Simulation summary

GW (G0W0@r²SCAN) predicts that Ca6VO8 [I4/mmm] has a magnitude of the valence-band-edge exchange splitting of 2.67 eV, a renormalisation factor Z at the valence-band maximum of 0.71 and a QP renormalization factor Z$_{CBM}$ of 0.70.